Simulation summary

Within r2SCAN + SOC, BaLaAgTeS2 (space group Cmcm, No. 63) is found to have an intrinsic Seebeck coefficient along the a axis at 900 K of 140 μV K⁻¹ and a b-axis Seebeck coefficient αb (undoped, T = 900 K) of -954 μV K⁻¹.
NaPb2NpO6 (space group P2_1/c, No. 14) was studied in DFT (r2SCAN), where its E_f equals -2.04 eV/atom.